Calculations on triclinic Hf2ON2 [P1] with HSE06 yield a calculated smallest direct band-gap energy E_g,dir of 3.29 eV, a mass per unit volume of 10.48 g/cm³ and a decomposition energy (negative if stable) of 8 meV per atom.
With r2SCAN+rVV10, we obtain for tetragonal Ga4LiI5 [I4] a calculated band-gap energy of 1.90 eV.
Calculations on Be2Zn3Se5 [R3m] with DD-r2SCANH+SOC yield a calculated lowest direct bandgap of 3.414 eV.
Calculations on triclinic V2O3F2 [P-1] with r2SCAN+U yield a magnetization of 0.31 T.
Calculations on S on Mo's site in WMoS4 [Amm2] with r2SCAN+rVV10 with HSE06 band edges yield a ZPL for capture of a valence-band hole (initial charge state -1) of 0.81 eV, a d_FC (hole capture, initial charge state -1) of 0.11 eV, an average vibrational quantum for hole capture by a center of charge -1 of 18 meV, a classical hole capture barrier (q = -1) of 1.11 eV, a vertical emission energy for radiative hole capture by the -1 state of 0.70 eV and a FWHM at 300 K of the luminescence from hole capture by a centre of charge -1 of 0.18 eV.
Calculations on a Sb-site vacancy (V_Sb) in rhombohedral SbAsTeSe2 [R3m] (in the growth that favours it most) with r2SCAN+rVV10 with HSE06 band edges yield a formation energy with the Fermi level at midgap of -0.17 eV.
With r²SCAN, we obtain for orthorhombic Al4CuCe [Cmcm] a mass per unit volume of 4.74 g/cm³, a decomposition energy (negative if stable) of 7 meV per atom, an atomization energy per atom of 4.11 eV/atom and a density of states at the Fermi energy of 0.40 per eV per atom.
Calculations on a H substitutional on Ge (H_Ge) in zinc blende GeSi with r2SCAN with HSE06 band edges yield an E_ZPL (electron capture, initial charge 0) of 0.57 eV, a lattice relaxation energy for electron capture by the 0 charge state of 0.34 eV, a mean phonon energy of the q → q − 1 electron-capture transition with q = 0 of 27 meV, a HR factor S, lower limit (e⁻ capture, charge state 0) of 12.3 and a classical NMP barrier (e⁻ capture, initial charge state 0) of 0.04 eV.